Calculated properties

r2SCAN with spin-orbit coupling predicts that orthorhombic iron ditelluride has an inversion energy by r2SCAN (negative if inverted) of 1.13 eV.